DFT results

| compound | space group | method | result |
|---|---|---|---|
| Hf2O(SO4)3 | R-3c | r2SCAN | conventional cell volume (hexagonal axes, Z = 6) 1426 Å³ |
| Rb2Mg2AsBi | P4mm | LDA | conventional cell volume (6 atoms) 179.9 Å³ |
| alpha-trigermanium tetranitride | - | r2SCAN | conventional cell volume 347.2 Å³; number of atoms in the cell 28 |
| Li3SO4F | P-43m | r2SCAN | conventional cell volume 89.36 Å³; number of atoms in the cell 9 |
| V5Cr | Cmmm | r2SCAN | conventional cell volume (Z = 2) 156.4 Å³ |
| Ti2RuSi | Fm-3m | r2SCAN | conventional cell volume 233.0 Å³; number of formula units Z 4 |
| FeSiF6 | P-1 | r²SCAN+U | conventional cell volume (8 atoms) 91.60 Å³ |
| Ti3Ir2NiGa3 | P-62m | r2SCAN | conventional cell volume 130.9 Å³; number of atoms in the cell 9 |
| Co3Rh2PtNi2 | Cm | PET-OMat-S (machine-learned potential) | conventional cell volume 199.2 Å³; number of formula units Z 2; volume per atom 12.45 Å³ |
| Sc2ZrN2 | P-3m1 | r²SCAN+rVV10 | conventional cell volume 71.45 Å³; number of atoms in the cell 5 |
| ScZr2CS2 | P6_3mc | PBEsol | conventional cell volume (12 atoms) 188.3 Å³; volume per atom 15.69 Å³ |
| ordered Mg1.5Zn4.5Al | Immm | PBEsol | conventional cell volume 456.0 Å³; number of atoms in the cell 28; volume per atom 16.29 Å³ |